Computed values

r2SCAN shifted to the HSE06 gap predicts that GaAlP2 (space group P-4m2) has a calculated energy difference ΔE (absorption onset minus band gap) of 0.35 eV, a direct absorption onset at α = 10 μm⁻¹ of 3.63 eV, an absorption coefficient at 589 nm from direct transitions of 0.00 per μm and an ideal PCE at 0.5 μm absorber thickness (direct transitions only) of 8.9 %.

r2SCAN+rVV10 shifted to the HSE06 gap predicts that Tl3Dy2SbTe6 (space group C2/m) (remark: 4f levels left out) has a calculated energy difference ΔE (absorption onset minus band gap) of 0.88 eV, a direct absorption onset at α = 10 μm⁻¹ of 1.91 eV, an absorption coefficient at 589 nm from direct transitions of 23 per μm and an ideal PCE at 0.5 μm absorber thickness (direct transitions only) of 9.9 %.

r2SCAN+rVV10 shifted to the HSE06 gap predicts that monoclinic MgNa₄Si₂Te₆ (space group C2, #5) has a calculated energy difference ΔE (absorption onset minus band gap) of 0.17 eV, a direct absorption onset at α = 10 μm⁻¹ of 3.09 eV, an absorption coefficient at 589 nm from direct transitions of 0.00 per μm and an ideal PCE at 0.5 μm absorber thickness (direct transitions only) of 7.8 %.

r2SCAN+U shifted to the HSE06 gap gives tetragonal MnMoO₆Sr₂ (space group I4/m, #87) a calculated energy difference ΔE (absorption onset minus band gap) of 0.05 eV, a direct absorption onset at α = 10 μm⁻¹ of 1.55 eV and an ideal PCE at 0.5 μm absorber thickness (direct transitions only) of 30.4 %.

r2SCAN+rVV10 shifted to the HSE06 gap gives K2Sc2SnS6 (space group C2/m) a calculated energy difference ΔE (absorption onset minus band gap) of 0.50 eV, a direct absorption onset at α = 10 μm⁻¹ of 2.90 eV, an absorption coefficient at 589 nm from direct transitions of 0.00 per μm and an ideal PCE at 0.5 μm absorber thickness (direct transitions only) of 6.9 %.

r2SCAN+rVV10 shifted to the HSE06 gap gives Cu2P8Se3I2 (space group Pbcm) a calculated energy difference ΔE (absorption onset minus band gap) of 0.16 eV, a direct absorption onset at α = 10 μm⁻¹ of 2.70 eV, an absorption coefficient at 589 nm from direct transitions of 0.00 per μm and an ideal PCE at 0.5 μm absorber thickness (direct transitions only) of 14.8 %.

r2SCAN+U shifted to the HSE06 gap predicts that tetragonal Ba₂MnO₆Ta (space group I4/mmm, #139) has a calculated energy difference ΔE (absorption onset minus band gap) of 0.45 eV, a direct absorption onset at α = 10 μm⁻¹ of 4.51 eV, an absorption coefficient at 589 nm from direct transitions of 0.00 per μm and an ideal PCE at 0.5 μm absorber thickness (direct transitions only) of 3.9 %.